C15 V₂Hf
functional: GGA-PBEsol
lowest optical phonon at the zone centre (negative if imaginary): -34.61 cm⁻¹

BSiPN₄ (R3, rhombohedral), (10-10) in-plane biaxial strain of +1.5%
functional: r²SCAN
lowest optical phonon at the zone centre (negative if imaginary): 220.8 cm⁻¹
mean electronic relative permittivity: 3.577
long-wavelength refractive index (mean over directions): 1.891

ZnCaGe (F-43m, cubic)
functional: HSE
lowest optical phonon at the zone centre (negative if imaginary): 166.8 cm⁻¹

NiIr3Ga4 (Im-3m)
functional: PET-OMat-S (machine-learned potential)
lowest optical phonon at the zone centre (negative if imaginary): 75.49 cm⁻¹

AlNiRuNb (I-4m2, tetragonal), under 2 GPa
functional: HSE
lowest optical phonon at the zone centre (negative if imaginary): 159.7 cm⁻¹

AlZn₃Ni₄ (I4/mmm, tetragonal), under 7.5 GPa
functional: HSE
lowest optical phonon at the zone centre (negative if imaginary): 171.1 cm⁻¹

PbSn₃Co₂ (Fmm2, orthorhombic), under 2 GPa
functional: GGA-PBEsol
lowest optical phonon at the zone centre (negative if imaginary): 95.70 cm⁻¹

InPdAgLa (R3m, rhombohedral)
functional: GGA-PBEsol
lowest optical phonon at the zone centre (negative if imaginary): 47.11 cm⁻¹
resistivity from phonons at 300 K (in the basal plane): 54.24 μΩ cm
resistivity from phonons at 300 K (along c): 193.7 μΩ cm
electron-phonon coupling constant λ: 1.606
electrons' mean free path at 300 K: 2.160 nm